First-principles data

With r²SCAN+D3(BJ)-ATM, we obtain for a (101)-oriented In3HfSc2 surface (P4/mmm, #123) (12.2 Å film) a surface energy of 1.53 J/m².
Calculations on Be2W3O8 (P63mc) with r²SCAN yield a volume of 10.3 Å³ per atom.
Calculations on an oxygen–indium divacancy in bixbyite In2O3 (Ia-3, #206) with HSE06 (remark: the host may rearrange around v_In–v_O(+2)) yield a net spin moment (charge +2) of 1 μB.
With r²SCAN, we obtain for Ga3Pd4Mg (R3, #146) a quadrupole coupling size (Ga) of 23.2 MHz and a highest NQR line (Ga) of 11.9 MHz.